DFT results

We ran PBEsol+SOC on rutile VO$_2$ and found that its magnetic moment per atom is 0.33 μB per atom.
We ran r2SCAN+D3 on amorphous Si–Sb–Se–S (17 at.% Si, 18 at.% Sb, 33.1 at.% Se and 31.9 at.% S) (remark: a learned potential made the glass; the network and its density may be an artifact of the potential) and found that its formation energy is -0.372 eV per atom.
We ran LDA on tetragonal Sr$_2$IrPt$_3$Tl$_4$ intermetallic in P$\bar{4}$m2, tetragonal (remark: doubtful: it includes the strain energy of another functional's geometry) and found that its formation energy from the elements is -0.28 eV per atom.
We ran r²SCAN on monoclinic magnesium manganese nitride (Mg$_2$MnN$_2$) in C2/m, monoclinic (T = 600 K) and found that its phonon frequency at which cumulative κ$_{lat}$ reaches 50% of the total is 86 cm⁻¹ and its phonon frequency at which cumulative κ$_{lat}$ reaches 90% of the total is 281 cm⁻¹.
When orthorhombic Ni$_2$TaTeSe in Pnma, orthorhombic is calculated with r2SCAN+rVV10, the Ni 3d contribution to N(E$_F$) in states per eV per Ni atom is 0.63, the Ta 5d contribution to N(E$_F$) in states per eV per Ta atom is 0.59, the Te 5s contribution to N(E$_F$) in states per eV per Te atom is 0.009, the Te 5p contribution to N(E$_F$) in states per eV per Te atom is 0.35 and the Se 4p contribution to N(E$_F$) in states per eV per Se atom is 0.24.
We ran HSE on orthorhombic InB$_3$O$_6$ in Ibam, orthorhombic and found that its computed smallest direct band-gap energy E$_g$,dir is 4.71 eV and its bandgap calculated with spin–orbit coupling (SOC) is 4.28 eV.
We ran r2SCAN with spin–orbit coupling on tetragonal MnRhIr$_6$ intermetallic in P4/mmm, tetragonal and found that its MCA constant is -7.38 MJ/m³ and its E$_{MCA}$ is -5.2 meV per magnetic atom.
When tetragonal HfGaAl$_2$ intermetallic in I4/mmm, tetragonal is calculated with SCAN, the density of states N(E) averaged over approximately E$_F$ ± 0.2 eV is 0.276 states/eV per atom and the avg. Fermi velocity v$_F$ is 7.609 10⁵ m/s.